{"formula": "PdGeS", "sg": "Pca2_1", "xc": "PET-OMat-S (machine-learned potential)", "cell volume V (12 atoms) [Å³]": 211.2}
{"formula": "ScMnGe", "sg": "P-62m", "xc": "r2SCAN", "cell volume V (9 atoms) [Å³]": 157.4}
{"formula": "Mn2IrIn", "sg": "F-43m", "xc": "r2SCAN+rVV10", "remark": "not the ground state", "cell volume V (Z = 4) [Å³]": 251.4}
{"formula": "rhombohedral aluminium carbide", "xc": "SCAN+rVV10", "cell volume V (hexagonal axes, 21 atoms) [Å³]": 238.5}
{"formula": "NiRu2", "sg": "P-3m1", "xc": "SevenNet-0 (machine-learned potential)", "cell volume V [Å³]": 38.98, "number of formula units Z": 1}
{"formula": "table salt", "sg": "F-43m", "xc": "PET-OMat-S+D3(BJ) (machine-learned potential)", "cell volume V (8 atoms) [Å³]": 231.8}
{"formula": "Au4ZnHgGe2S8", "sg": "Pm", "xc": "r2SCAN", "cell volume V [Å³]": 363.7, "number of formula units Z": 1}
{"formula": "ordered CuIn0.5Al0.5S1.5Te0.25Se0.25", "sg": "P1", "xc": "PET-OMat-S (machine-learned potential)", "cell volume V [Å³]": 345.5, "number of atoms in the cell": 16, "volume per atom [Å³]": 21.59}
{"formula": "Nb", "sg": "Pm-3n", "xc": "OFR2", "cell volume V [Å³]": 144.9, "number of atoms in the cell": 8}
{"formula": "ZrIrPtH7", "sg": "C2/m", "xc": "r2SCAN", "cell volume V [Å³]": 400.0, "number of formula units Z": 4}
{"formula": "TaFeTe2", "sg": "P3m1", "xc": "r2SCAN+rVV10", "cell volume V (Z = 1) [Å³]": 97.55}
{"formula": "CdZn5S4Se2", "sg": "P3m1", "xc": "Stillinger-Weber (force field)", "cell volume V (Z = 1) [Å³]": 259.3}
{"formula": "La4RuZn3", "sg": "Fmmm", "xc": "PET-OMat-S (machine-learned potential)", "cell volume V (Z = 4) [Å³]": 818.6}
{"formula": "Be2NbSi2N5", "sg": "P3m1", "xc": "r2SCAN", "cell volume V (10 atoms) [Å³]": 93.70}
{"formula": "TlIn5Se7", "sg": "P2_1/m", "xc": "r2SCAN+rVV10", "cell volume V (Z = 2) [Å³]": 677.8}
{"formula": "RhCu5", "sg": "P2/m", "xc": "MACE-MPA-0 (machine-learned potential)", "cell volume V (6 atoms) [Å³]": 75.06}